Simulation summary

According to rev-vdW-DF2, CaZrSb in P4/nmm (remark: doubtful: it includes the strain energy of another functional's geometry) has a formation energy of -0.79 eV/atom.